Calculated properties

compound, space group, case, functional, result, observed
BaMg4Zn intermetallic, "Pmma, No. 51", "(100) surface, BaMgZn termination above Mg and, on the other side, Mg termination above Mg and Mg", r2SCAN meta-GGA, mean specific surface energy 0.76 J/m²; mean tensile surface stress τ (in-plane average) 0.3 N/m, -
Mg2ZrPt3 intermetallic, "P-3m1, No. 164", -, r2SCAN meta-GGA, lightness (L*) 78; redness (a*) 5; CIE b* 14; chroma (C*ab) 15, -
rutile SnO2, "P4_2/mnm, No. 136", "ε_biax = +1.5% in the (100) plane, all other strains zero", DFT (PBEsol), lowest Γ-point phonon frequency excluding acoustic modes (imaginary reported as negative) 122.0 cm⁻¹, -
Ca2BiPdO6, P21/c, -, HSE06 hybrid DFT, computed band gap with SOC 0.00 eV, -
Ca5Ga2As6, Pbam, "N on As's site, site 4g at 0.16 0.82 0, in the growth that favours it most", r2SCAN with HSE06 band edges, E_form at the VBM (q = 0) 2.11 eV; E_form at the VBM (q = -2) 3.61 eV, -
Ca4Au5In intermetallic, "P4/mmm, No. 123", "neutral Au_Ca defect (14-fold site), 40-atom simulation cell", r2SCAN meta-GGA, "near-Fermi-level density of states (DOS, window half-width ≈ 0.4 eV) 0.480 states/eV per atom", -
silver lead copper bromide (Ag2PbCuBr6), "P1, No. 1", -, r2SCAN+U+rVV10, N(EF) 0.32 per eV per atom, -
strontium lead iodide (Sr4PbI4), "C2/m, No. 12", -, r2SCAN+rVV10, E above hull 0.0 meV atom⁻¹; cohesive energy of the solid 3.39 eV atom⁻¹; mass density 4.64 g/cm³; ΔEf with SOC -1.532 eV atom⁻¹, -
Ti3Fe9Al4 intermetallic, "P4/mmm, No. 123", -, r2SCAN meta-GGA, magnetic moment per atom 1.04 μB/atom, -
Lu3BiO6, R-3, -, r2SCAN meta-GGA, mass density 9.263 g/cm³; mean NN distance 2.213 angstrom; lattice parameter along the a axis 9.534 angstrom; c-axis lattice parameter 11.34 angstrom; mean bond length between the Bi site and its 6 nearest neighbours 2.341 angstrom, -
Nb4AlC3 MAX phase, -, -, r2SCAN meta-GGA, mass density 6.95 g/cm³; energy relative to competing phases 10 meV atom⁻¹; cohesive energy of the solid 7.17 eV atom⁻¹; N(EF) 0.28 per eV per atom, density = 6.98 g/cm³
ZrWSi, Pnma, -, PET-OMat-S (machine-learned potential), lowest Γ-point phonon frequency excluding acoustic modes (imaginary reported as negative) 109.6 cm⁻¹, -
LiSCN, "Pnma, No. 62", -, r2SCAN + SOC, SOC-induced valence-band spin splitting 0.00 meV; valence-band spin-splitting constant 0.00 eV Å; spin-splitting energy ΔE (CB) 0.00 meV; SOC-induced spin-splitting parameter α (conduction band) 0.00 eV Å, -
CuFeS2, I-42d, -, r2SCAN meta-GGA, hole effective mass in the ab plane 0.82 m_0; c-axis hole effective mass 2.4 m_0, -
ordered CdSe0.75Te0.25, "Pmmm, No. 47", -, r2SCAN meta-GGA, mass density 6.957 g/cm³; mean NN distance 2.848 angstrom; lattice parameter along the a axis 4.080 angstrom; lattice constant b 5.801 angstrom; c-axis lattice parameter 8.211 angstrom; mean bond length between the Cd site and its 6 nearest neighbours 2.897 angstrom, -
C3H7NO2S, "P2_12_12_1, No. 19", -, r2SCAN+rVV10 shifted to the HSE06 gap, n(0) 1.67; high-frequency dielectric constant ε∞ 2.78; n(589 nm) 1.69; birefringence in the long-wavelength limit 0.006; Δn(589 nm) 0.004; Abbe's number 48, -